We ran r²SCAN on Ca2MgRuO6 (No. 14) (at 600 kelvin) and found that its lattice contribution to the thermal conductivity parallel to a is 2.7 W/m·K, its κ_lat (b axis) is 2.6 W/m·K and its lattice thermal conductivity along the c axis is 3.1 W/m·K.
When NiGeF6 (No. 148) (at 600 kelvin) is calculated with r²SCAN+U, the lattice thermal conductivity (kL) is 4.3 W/m·K, the isotope-pure lattice thermal conductivity (LTC) is 4.3 W/m·K, the lattice thermal conductivity at a grain size of 100 nm is 3.6 W/m·K, the phonon thermal diffusivity is 1.3 mm²/s, the isochoric volumetric heat capacity is 3.38 MJ/(m³ K) and the Cv-weighted anharmonic phonon linewidth as % of frequency is 4.7.
We ran r²SCAN on double perovskite Ba2LuSbO6 (at 300 kelvin) and found that its lattice thermal conductivity (kL) is 5.7 W/m·K, its isotope-pure lattice thermal conductivity (LTC) is 5.7 W/m·K, its lattice thermal conductivity at a grain size of 100 nm is 4.3 W/m·K, its phonon thermal diffusivity is 2.4 mm²/s, its isochoric volumetric heat capacity is 2.33 MJ/(m³ K) and its Cv-weighted anharmonic phonon linewidth as % of frequency is 1.9.
When Ba2Cu2P2Te2O13 (No. 15) (at 300 kelvin) is calculated with r²SCAN, the lattice contribution to the thermal conductivity parallel to a is 1.9 W/m·K, the κ_lat (b axis) is 0.54 W/m·K and the lattice thermal conductivity along the c axis is 1.4 W/m·K.
When La2SiO4(CO3) (No. 2) (at 300 kelvin) is calculated with r²SCAN, the lattice thermal conductivity (kL) is 2.3 W/m·K, the isotope-pure lattice thermal conductivity (LTC) is 2.3 W/m·K, the lattice thermal conductivity at a grain size of 100 nm is 1.9 W/m·K, the phonon thermal diffusivity is 1.1 mm²/s, the isochoric volumetric heat capacity is 2.19 MJ/(m³ K) and the Cv-weighted anharmonic phonon linewidth as % of frequency is 2.4.
We ran r²SCAN on distrontium copper trioxide (Sr2CuO3) (No. 71) (at 600 kelvin) and found that its lattice thermal conductivity (kL) is 4.3 W/m·K, its isotope-pure lattice thermal conductivity (LTC) is 4.3 W/m·K, its lattice thermal conductivity at a grain size of 100 nm is 3.3 W/m·K, its phonon thermal diffusivity is 1.6 mm²/s, its isochoric volumetric heat capacity is 2.75 MJ/(m³ K) and its Cv-weighted anharmonic phonon linewidth as % of frequency is 5.2.
We ran r²SCAN on calcium zirconium borate (CaZr(BO3)2) (No. 148) (at 600 kelvin) and found that its lattice thermal conductivity (kL) is 3.6 W/m·K, its isotope-pure lattice thermal conductivity (LTC) is 3.7 W/m·K, its lattice thermal conductivity at a grain size of 100 nm is 3.0 W/m·K, its phonon thermal diffusivity is 1.2 mm²/s, its isochoric volumetric heat capacity is 3.11 MJ/(m³ K) and its Cv-weighted anharmonic phonon linewidth as % of frequency is 3.6.
We ran r²SCAN+rVV10 on CsTbZnSe3 (No. 63) (at 300 kelvin) and found that its lattice contribution to the thermal conductivity parallel to a is 2.5 W/m·K, its κ_lat (b axis) is 0.66 W/m·K and its lattice thermal conductivity along the c axis is 1.4 W/m·K.